Computed values

| crystal | space group | case | theory | remark | result |
|---|---|---|---|---|---|
| ordered CuInTe1.5S0.5 | C2 | F_Te, Wyckoff position 2a (0, 0.76, 0) | HSE06 | - | (+1/-1) CTL above the VBM 0.81 eV; (+1/-1) CTL below the CBM 0.18 eV |
| In6TeO12 | R-3 | In_i | DD-RSH-CAM | further charges may be stable | (+3/+2) CTL above the VBM 3.82 eV; (+3/+2) CTL below the CBM 0.12 eV; (+2/+1) CTL above the VBM 3.89 eV; (+2/+1) CTL below the CBM 0.06 eV; (+1/0) CTL above the VBM 3.93 eV; donor ionization energy (+1/0) 0.01 eV |
| sillenite-type bismuth silicon oxide | - | H_i | r2SCAN with HSE06 band edges | - | (+1/-1) CTL above the VBM 2.82 eV; (+1/-1) CTL below the CBM 0.79 eV |
| Sr2ZnMoO6 | I4/m | Al on Zn's site | r2SCAN with HSE06 band edges | further charges may be stable | (+1/0) CTL above the VBM 3.11 eV; donor ionization energy (+1/0) 0.53 eV |
| AuAsO4 | C2/c | S_O, crystallographic site 8f, atomic coordinates (0.02, 0.23, 0.07) | r2SCAN with HSE06 band edges | - | (+1/0) CTL above the VBM 0.86 eV; donor ionization energy (+1/0) 2.86 eV |
| Bi3InMo2O12 | C2/c | O vacancy, site 8f at 0.1 0.04 0.72 | HSE06 | further charges may be stable | (+2/0) CTL above the VBM 3.28 eV |
| ZnBe3Te4 | P-43m | Zn on Te's site | DD-RSH-CAM | - | (+2/+1) CTL above the VBM 0.81 eV; (+2/+1) CTL below the CBM 2.20 eV; (+1/0) CTL above the VBM 1.46 eV; donor ionization energy (+1/0) 1.54 eV; acceptor ionization energy (0/-1) 1.76 eV; (0/-1) CTL below the CBM 1.25 eV |
| NaCuTiS3 | Pnma | N on S's site, site 4c at 0.09 0.25 0.57 | r2SCAN with HSE06 band edges | - | acceptor ionization energy (0/-1) 0.07 eV; (0/-1) CTL below the CBM 0.89 eV |
| molybdenite (molybdenum disulphide) | P63/mmc | Cl_S-Se_S associate | HSE06 | Cl_S–Se_S(0) has its parts in two layers | (+1/0) CTL above the VBM 0.90 eV; donor ionization energy (+1/0) 0.54 eV |
| Cs3Tb2DyS6 | C2/m | F on S's site, site 4i at 0.23 0 0.68 | r2SCAN+rVV10 with HSE06 band edges | 4f levels left out | (+1/0) CTL above the VBM 2.95 eV; donor ionization energy (+1/0) 0.05 eV |
| β-Ga2O3 | C2/m | Sn on Ga's site next to Zn on Ga's site | HSE06 | - | (+2/+1) CTL above the VBM 0.33 eV; (+2/+1) CTL below the CBM 3.85 eV; (+1/0) CTL above the VBM 0.55 eV; donor ionization energy (+1/0) 3.64 eV |
| monoclinic hafnia | P21/c | N_O | PBE0 | - | (+4/+2) CTL above the VBM 1.64 eV; (+2/-1) CTL above the VBM 2.10 eV |